formula & space group & case & measured & theory & remark & result \\
\hline
RbSbSn & #156 & - & - & DFT-r2SCAN & - & atomic volume 39.1 Å³ per atom \\
La2TeS2 & P-3m1 & - & - & DFT-HSE06 & - & high-frequency dielectric constant ε$_∞$ 6.42; refractive index (RI) 2.53; optical anisotropy Δn 0.010; reflectivity below the band gap 0.189; electronic dipole polarizability 23.1 Å³ per formula unit \\
ScSrTe$_4$Y(1 1 1) & #10 & - & - & DFT-r2SCAN & - & γ$_{surf}$ 0.32 J/m2 \\
Bi$_4$O$_{11}$Ta$_2$ & #2 & - & - & DFT-HSE06 & - & heat of formation -1.93 eV/atom \\
I$_6$Pb$_2$Sn & #166 & - & - & rVV10 & - & atomic volume 42.3 Å³ per atom \\
AsBa$_5$Ga$_5$ & #187 & - & - & DFT-r2SCAN & - & (ρλ)_max (worst transport axis) 109 ×10⁻¹⁶ Ω m² \\
Ca4PrO(BO3)3 & Cm & - & - & DFT-r2SCAN & 4f levels left out & calculated energy band gap 4.99 eV \\
BiMgSbSr$_2$ & #36 & - & - & r2SCAN+rVV10 and r2SCAN & signs depend on the cell's orientation & piezoelectric coefficient d$_{15}$ -0.3 pC/N; piezoelectric coefficient d$_{24}$ -14.4 pC/N; piezoelectric coefficient d$_{31}$ -0.4 pC/N; piezoelectric coefficient d$_{32}$ -15.0 pC/N; piezoelectric coefficient d$_{33}$ 20.9 pC/N \\
CFe$_2$SiTh & #63 & double counting: fixed, bands: pbesol, kelvin: 600 & - & PBEsol+DMFT at 600 K with a fixed double counting, paramagnetic & - & DMFT gap in the paramagnetic phase 0.0 eV; mass enhancement m*/m from DFT+DMFT 1.80; DMFT Sommerfeld coefficient per mole of formula units 24.5 mJ/(mol K²); largest long-time local moment (z component, paramagnetic DMFT) 0.70 μ_B; largest DMFT instantaneous on-site magnetic moment (z component) 1.93 μ_B \\
amorphous Hf85Al15 oxynitride with 22% N & - & - & - & r2SCAN+rVV10 & a learned potential made the glass & mass density 9.01 g/cc \\
hcp hafnium metal & #194 & - & a = 3.188, c = 5.042 Å (hexagonal, 293 K) & SCAN & - & cell parameter a 3.158 Å; unit cell dimension c 4.979 Å \\
RuP$_4$ (ruthenium tetraphosphide) & #15 & - & RuP4 (r (CdP4 type), P21/c): density 4.86 g/cm³ (298 K, X-ray density) & DFT-r2SCAN & - & distance to the convex hull 21 meV atom⁻¹; cohesive energy 4.48 eV/atom; ρ 4.69 g/cc \\